{"formula": "BaAg2GeSe2S2", "sg": "C2, No. 5", "xc": "r2SCAN+rVV10", "second-order elastic constant C44 [GPa]": 20.9, "second-order elastic constant C55 [GPa]": 12.7, "second-order elastic constant C66 [GPa]": 21.2, "second-order elastic constant C15 [GPa]": 1.8, "second-order elastic constant C25 [GPa]": -5.7, "second-order elastic constant C35 [GPa]": -2.4}
{"formula": "Ca2Ni3PtAs4", "sg": "P-4m2, No. 115", "xc": "r2SCAN meta-GGA", "second-order elastic constant C11 [GPa]": 157, "second-order elastic constant C12 [GPa]": 74.4, "second-order elastic constant C13 [GPa]": 95.3, "second-order elastic constant C33 [GPa]": 183, "second-order elastic constant C44 [GPa]": 37.6, "second-order elastic constant C66 [GPa]": 21.8}
{"formula": "YMg4Au2", "sg": "P42/mnm", "xc": "r2SCAN meta-GGA", "second-order elastic constant C11 [GPa]": 77.4, "second-order elastic constant C12 [GPa]": 41.6, "second-order elastic constant C13 [GPa]": 67.9, "second-order elastic constant C33 [GPa]": 84.5, "second-order elastic constant C44 [GPa]": 41.3, "second-order elastic constant C66 [GPa]": 29.9}
{"formula": "Pd2RuF8", "sg": "C2/m", "xc": "r2SCAN meta-GGA", "second-order elastic constant C44 [GPa]": 14.9, "second-order elastic constant C55 [GPa]": 6.1, "second-order elastic constant C66 [GPa]": 11.0, "second-order elastic constant C15 [GPa]": -17.2, "second-order elastic constant C25 [GPa]": -1.2, "second-order elastic constant C35 [GPa]": -10.9}
{"formula": "Sc6SeS3", "sg": "P21/m, No. 11", "xc": "r2SCAN meta-GGA", "second-order elastic constant C11 [GPa]": 161, "second-order elastic constant C12 [GPa]": 52.1, "second-order elastic constant C13 [GPa]": 56.5, "second-order elastic constant C22 [GPa]": 167, "second-order elastic constant C23 [GPa]": 55.5, "second-order elastic constant C33 [GPa]": 137}
{"formula": "CsS3", "sg": "P-1, No. 2", "xc": "r2SCAN+rVV10", "second-order elastic constant C44 [GPa]": 10.2, "second-order elastic constant C55 [GPa]": 11.3, "second-order elastic constant C66 [GPa]": 7.5, "second-order elastic constant C14 [GPa]": -1.6, "second-order elastic constant C15 [GPa]": 1.2, "second-order elastic constant C16 [GPa]": 0.2}
{"formula": "ScZr2Sn", "sg": "Cmcm, No. 63", "xc": "r2SCAN meta-GGA", "second-order elastic constant C44 [GPa]": 43.8, "second-order elastic constant C55 [GPa]": 63.7, "second-order elastic constant C66 [GPa]": 45.8}
{"formula": "Ni5Al", "sg": "Cmmm, No. 65", "xc": "r2SCAN meta-GGA", "second-order elastic constant C44 [GPa]": 146, "second-order elastic constant C55 [GPa]": 147, "second-order elastic constant C66 [GPa]": 142}
{"formula": "La4N2SeS2", "sg": "C2/m, No. 12", "xc": "r2SCAN+rVV10", "second-order elastic constant C44 [GPa]": 24.7, "second-order elastic constant C55 [GPa]": 34.4, "second-order elastic constant C66 [GPa]": 35.7, "second-order elastic constant C15 [GPa]": -8.4, "second-order elastic constant C25 [GPa]": -1.8, "second-order elastic constant C35 [GPa]": 10.2}
{"formula": "Bi2ZnTiO6 (bismuth zinc titanate)", "sg": "Cm, No. 8", "xc": "r2SCAN+rVV10", "second-order elastic constant C46 [GPa]": 8.2}
{"formula": "Cs3Ba2US6", "sg": "C2/m, No. 12", "xc": "r2SCAN+rVV10", "second-order elastic constant C11 [GPa]": 63.1, "second-order elastic constant C12 [GPa]": 22.6, "second-order elastic constant C13 [GPa]": 20.8, "second-order elastic constant C22 [GPa]": 60.8, "second-order elastic constant C23 [GPa]": 18.7, "second-order elastic constant C33 [GPa]": 55.2}
{"formula": "Co2MnSe6", "sg": "C2/m, No. 12", "xc": "r2SCAN+rVV10", "second-order elastic constant C46 [GPa]": 5.9}
{"formula": "La4AsSe2S", "sg": "P2/m, No. 10", "xc": "r2SCAN+rVV10", "second-order elastic constant C11 [GPa]": 129, "second-order elastic constant C12 [GPa]": 40.8, "second-order elastic constant C13 [GPa]": 59.1, "second-order elastic constant C22 [GPa]": 131, "second-order elastic constant C23 [GPa]": 60.4, "second-order elastic constant C33 [GPa]": 109}
{"formula": "Y4RhTe2Se", "sg": "P2/m, No. 10", "xc": "r2SCAN+rVV10", "second-order elastic constant C44 [GPa]": 49.6, "second-order elastic constant C55 [GPa]": 36.9, "second-order elastic constant C66 [GPa]": 37.5, "second-order elastic constant C15 [GPa]": -9.4, "second-order elastic constant C25 [GPa]": 14.7, "second-order elastic constant C35 [GPa]": -2.3}
{"formula": "SbB3O6", "sg": "C2, No. 5", "xc": "r2SCAN meta-GGA", "second-order elastic constant C11 [GPa]": 222, "second-order elastic constant C12 [GPa]": 68.8, "second-order elastic constant C13 [GPa]": 58.0, "second-order elastic constant C22 [GPa]": 55.9, "second-order elastic constant C23 [GPa]": 11.9, "second-order elastic constant C33 [GPa]": 142}
{"formula": "TbRh3C", "sg": "Pm-3m, No. 221", "xc": "r2SCAN meta-GGA", "second-order elastic constant C11 [GPa]": 326, "second-order elastic constant C12 [GPa]": 158, "second-order elastic constant C44 [GPa]": 79.9}
{"formula": "CaMn2P2", "sg": "I4/mmm, No. 139", "xc": "r2SCAN meta-GGA", "remark": "elastically unstable", "second-order elastic constant C11 [GPa]": 135, "second-order elastic constant C12 [GPa]": 28.2, "second-order elastic constant C13 [GPa]": 27.8, "second-order elastic constant C33 [GPa]": 69.6, "second-order elastic constant C44 [GPa]": -1.4, "second-order elastic constant C66 [GPa]": 42.9}
{"formula": "Mn2CoRu", "sg": "P4/mmm, No. 123", "xc": "r2SCAN meta-GGA", "second-order elastic constant C11 [GPa]": 304, "second-order elastic constant C12 [GPa]": 141, "second-order elastic constant C13 [GPa]": 149, "second-order elastic constant C33 [GPa]": 268, "second-order elastic constant C44 [GPa]": 146, "second-order elastic constant C66 [GPa]": 135}
{"formula": "CuZnAs", "sg": "P63mc, No. 186", "xc": "r2SCAN meta-GGA", "second-order elastic constant C11 [GPa]": 165, "second-order elastic constant C12 [GPa]": 84.7, "second-order elastic constant C13 [GPa]": 40.5, "second-order elastic constant C33 [GPa]": 106, "second-order elastic constant C44 [GPa]": 20.0}
{"formula": "Pt5PbSi", "sg": "P4/mmm, No. 123", "xc": "r2SCAN meta-GGA", "second-order elastic constant C11 [GPa]": 278, "second-order elastic constant C12 [GPa]": 209, "second-order elastic constant C13 [GPa]": 140, "second-order elastic constant C33 [GPa]": 272, "second-order elastic constant C44 [GPa]": 45.8, "second-order elastic constant C66 [GPa]": 122}
{"formula": "CsInSe2", "sg": "C2/c, No. 15", "xc": "r2SCAN+rVV10", "second-order elastic constant C44 [GPa]": 7.7, "second-order elastic constant C55 [GPa]": 7.7, "second-order elastic constant C66 [GPa]": 19.0, "second-order elastic constant C15 [GPa]": 0.1, "second-order elastic constant C25 [GPa]": 0.1, "second-order elastic constant C35 [GPa]": 0.1}
{"formula": "ScNbCo2Sb2", "sg": "Pmn21, No. 31", "xc": "r2SCAN meta-GGA", "second-order elastic constant C44 [GPa]": 76.0, "second-order elastic constant C55 [GPa]": 74.7, "second-order elastic constant C66 [GPa]": 102}
{"formula": "Mn2CrTaO6", "sg": "R3", "xc": "r2SCAN+U", "second-order elastic constant C11 [GPa]": 343, "second-order elastic constant C12 [GPa]": 156, "second-order elastic constant C13 [GPa]": 139, "second-order elastic constant C33 [GPa]": 263, "second-order elastic constant C44 [GPa]": 101, "second-order elastic constant C14 [GPa]": -12.8}
{"formula": "ScIn3S6", "sg": "R3, No. 146", "xc": "r2SCAN meta-GGA", "second-order elastic constant C11 [GPa]": 132, "second-order elastic constant C12 [GPa]": 71.8, "second-order elastic constant C13 [GPa]": 58.3, "second-order elastic constant C33 [GPa]": 123, "second-order elastic constant C44 [GPa]": 26.9, "second-order elastic constant C14 [GPa]": 1.2}